Computed values

At the r²SCAN+rVV10 level, Cs6Tl4Ca5Br20 (P1, No. 1) shows a formation energy per atom of -1.90 eV/atom.